Computed values

Crystal & Symmetry & Case & Functional & Remark & Result & experiment \\
\hline
Sc$_{3}$SnO & P4/mbm & - & r²SCAN & - & states at the Fermi level 0.60 per eV per atom & - \\
Ba$_{2}$Zr$_{2}$AsP & Imma & - & r2SCAN+rVV10 & - & volume 32 Å³ per atom & - \\
(100) BaSbO$_{2}$Cl surface & Cmcm & 11.6 Å film & LDA & doubtful: it includes the strain energy of another functional's geometry & surface energy 0.9 J/m² & - \\
Na2MnScSe4 & P2/m & - & r²SCAN & - & theoretical whole band gap of the insulating spin 1.68 eV & - \\
LiNiUSe$_{3}$ & P2$_{1}$/m & - & r²SCAN & - & states at Fermi level with spin-orbit coupling 0.45 per eV per atom & - \\
La$_{2}$Cu$_{5}$Ga$_{3}$ & Ibam & - & r²SCAN & - & reflectance (450 nm) 50 %; reflectance (550 nm) 55 %; reflectance (633 nm) 63 %; reflectance (650 nm) 64 % & - \\
Li$_{9}$Co$_{7}$O$_{16}$ & P-1 & - & r2SCAN+U & - & energy of formation -1.7 eV per atom & - \\
CrCo2 & P63/mmc & - & HSE06 & - & lowest optical phonon at the zone centre (negative if imaginary) 89.85 cm⁻¹ & - \\
MgScGaO$_{4}$ & Imma & vacancy on the Mg sublattice & r2SCAN with HSE06 band edges & further charges may be stable & transition level above valence band (+2/0) 0.59 eV; transition level below conduction band (+2/0) 4.19 eV; transition level above valence band (-1/-2) 1.99 eV; transition level below conduction band (-1/-2) 2.79 eV & - \\
HfZrSi2O8 & I-4m2 & - & r²SCAN & - & largest longitudinal e 0.02 C/m²; largest longitudinal d 0.1 pC/N; largest shear d 0.2 pC/N; size of hydrostatic d 0.0 pC/N; largest longitudinal g 0.7 mV m/N; largest thickness coupling k2 0.0 % & - \\
film of NiSb on a-HfO$_{2}$ & - & - & r²SCAN & a learned potential made the glass & work function of the parted electrode 4.51 eV; unrelaxed work of separation 0.210 J/m² & - \\
Nd$_{2}$O$_{2}$(CN$_{2}$) & P-3m1 & - & r²SCAN & - & highest phonon frequency 2205 cm-1; highest longitudinal phonon frequency at gamma 2204 cm-1; mean phonon frequency 436 cm-1; Debye temperature of the mean phonon frequency 837 K; widest phonon gap 716 cm-1; zero point energy 81.1 meV/atom & - \\
Ni$_{3}$Ga$_{2}$Al & P4/mmm & - & r²SCAN & - & states at the Fermi level 0.41 per eV per atom & - \\
tetragonal PtS & - & interstitial Pt & r2SCAN with HSE06 band edges & further charges may be stable & zero phonon line (hole capture at charge 0) 1.06 eV; relaxation energy (hole capture at charge 0) 0.06 eV; emission peak if radiative (hole capture at charge 0) 1.01 eV; emission width at 300 K (hole capture at charge 0) 0.13 eV & - \\
(001) BaGd$_{2}$PdO$_{5}$ surface & P4/mbm & top layer half a plane of O, then Gd$_{2}$O and, on the other side, top layer half a plane of O, then BaPd & r²SCAN & - & mean surface energy 1.56 J/m²; filled surface states above valence top 0.30 eV; empty surface states below conduction bottom 1.30 eV; mean tensile surface stress averaged over directions -0.6 N/m & - \\
MgIn$_{2}$SnN$_{4}$ & Pmn2$_{1}$ & - & r²SCAN & - & net moment 0.0 μB per atom & - \\
Hf$_{2}$Mn$_{2}$Al & P4/mbm & - & r2SCAN with spin–orbit coupling & - & magnetic anisotropy constant 1.50 MJ/m³; magnetic anisotropy energy 0.41 meV per magnetic atom; magnetic anisotropy field 5.4 T; magnetic hardness parameter 1.95; bound on the energy product 98 kJ/m³; spin magnetisation 0.70 T & - \\
α-CuGaO$_{2}$ & - & interstitial H atom, in the growth that favours it most & r2SCAN with HSE06 band edges & - & formation energy with Fermi level in mid gap 1.72 eV & - \\
InGeTe3 & P-31m & - & r2SCAN+rVV10 & - & energy above hull 0.0 meV/atom; cohesive energy 3.11 eV/atom; density 5.94 g/cm³; formation energy with spin-orbit coupling -0.262 eV/atom & - \\
NaV$_{3}$Br$_{8}$ & R-3m & - & r2SCAN+U+rVV10 & - & resistivity times mean free path along worst axis 221 ×10⁻¹⁶ Ω m²; spin polarisation of current 100 % & - \\
Y2In3Sn3 & Pmmm & - & r²SCAN & - & states at the Fermi level per eV per atom of its element (Y 4d) 0.47; states at the Fermi level per eV per atom of its element (In 5s) 0.12; states at the Fermi level per eV per atom of its element (In 5p) 0.29; states at the Fermi level per eV per atom of its element (Sn 5s) 0.078; states at the Fermi level per eV per atom of its element (Sn 5p) 0.30 & - \\
VRh$_{3}$In$_{2}$ & P4/mmm & - & r²SCAN & - & shear modulus 67.9 GPa; Young's modulus 182 GPa; Poisson ratio 0.34; density 10.5 g/cm³; hydrostatic bulk modulus 185 GPa; universal anisotropy index 1.0 & - \\
Rb$_{3}$Ga$_{2}$F$_{9}$ & P6$_{3}$/mmc & - & HSE06 & - & theoretical least direct gap 8.32 eV; theoretical band gap with spin-orbit coupling 8.31 eV & - \\
BaCu$_{2}$SnS$_{4}$ & P3$_{1}$21 & - & AMSET without the carriers' screening of phonons (r2SCAN's bands fitted to HSE06's, with spin-orbit coupling) & - & share of polar phonons in the pure crystal's scattering of electrons at 900 K 96 %; ratio of the best axis's peak power factor with electrons at 900 K by AMSET to the worst axis's at that doping 1.1; peak power factor with electrons at 900 K by AMSET along the best axis 4.7 μW/(cm K²); conductivity with 10¹⁹ electrons per cm³ at 900 K by AMSET 58 S/cm; mobility with 10¹⁹ electrons per cm³ at 900 K by AMSET 36 cm²/(V s) & - \\
CdSnSbAs & Cc & - & r2SCAN+rVV10 & - & volume 31 Å³ per atom & - \\
CrCl$_{2}$ & P2$_{1}$/c & - & r2SCAN+rVV10 & - & largest atomic moment 3.47 μB; magnetisation 0.73 T; lead of parallel spins over the best other order 18 meV per magnetic atom & CrCl2 (distorted rutile, Pnnm): ordered moment 3.86 μB (for Cr) \\
cesium magnesium bromide(21$\bar{3}$0) surface & No. 194 & terminated by a half-occupied layer of Br over Br (out of CsBr), Cs (out of CsBr), a half-occupied layer of Br and 2 Mg, from the bulk band edges & r2SCAN+rVV10 & - & surface ionization energy 6.8 eV & - \\
Pt$_{5}$Cu$_{2}$In & Pbam & - & r²SCAN & - & interband ε2 (0.5 eV) 131; interband ε2 (0.75 eV) 84; interband ε2 (1 eV) 57; interband ε2 (1.25 eV) 40; interband ε2 (1.5 eV) 32; interband ε2 (2 eV) 22 & - \\
Ba2HfO4 & I4/mmm & electrons & r2SCAN with spin–orbit coupling & - & Seebeck coefficient at 300 K (doping 1e+18 per cm³) -419 μV/K; Seebeck coefficient at 300 K (doping 1e+19 per cm³) -227 μV/K; Seebeck coefficient at 300 K (doping 1e+20 per cm³) -81 μV/K; Seebeck coefficient at 300 K (doping 1e+21 per cm³) -46 μV/K & - \\
CaAg$_{2}$Ga$_{2}$ & I4/mmm & - & r²SCAN & - & absorption of a small sphere in water (400 to 700 nm) 30 μm²/μm³; absorption of a small sphere in water (700 to 1350 nm) 4.5 μm²/μm³ & - \\
CdSc$_{2}$O$_{4}$ & Fd-3m & - & HSE06 & - & theoretical least direct gap 4.49 eV; theoretical band gap with spin-orbit coupling 4.48 eV & - \\
H-type La$_{2}$Si$_{2}$O$_{7}$ & - & - & r²SCAN & - & density 5.09 g/cm³; energy above competing phases -45 meV/atom; cohesive energy 6.86 eV/atom & La2Si2O7 (type G (pseudo-orthorhombic, P21/n), P21/c): density 4.71 g/cm³ (powder, X-ray density) \\